DFT results

Q: What does DFT-HSE06 give for MnRhVO6 [P-31c]?
A: The computed bandgap energy is 1.7 eV.

Q: What does DFT-r2SCAN give for Mg [Im-3m]?
A: The computed bandgap energy is 0.0 eV.
In the lab, Mg (phase not stated) shows a band gap of 0 eV (a metal, no gap).

Q: What does DFT-HSE06 give for Co4PdNi [Cm]?
A: The computed bandgap energy is 0.0 eV.

Task: estimate the DFT-HSE06 result for AlW4Se8 [F-43m].
Answer: computed bandgap energy 0.9 eV

Q: What does DFT-r2SCAN give for LaRh3GeB [Cmcm]?
A: The computed bandgap energy is 0.0 eV.

Task: estimate the DFT-r2SCAN result for Ir4PtAl5 [P4/mmm].
Answer: computed bandgap energy 0.0 eV

Q: What does LC-ωPBE give for ordered Ga0.5Al0.5P0.25As0.75 [P3m1] (-1% uniaxial strain along [0001])?
A: The computed bandgap energy is 6.2 eV.

Q: What does HSEsol give for TiPoO4 [Cmc2_1]?
A: The computed bandgap energy is 4.2 eV.